{"compound": "Zn2SmNd", "space_group": "#225", "method": "DFT-PBEsol", "remark": "another spin order may be lower", "total spin moment [μB/formula unit]": 9.79}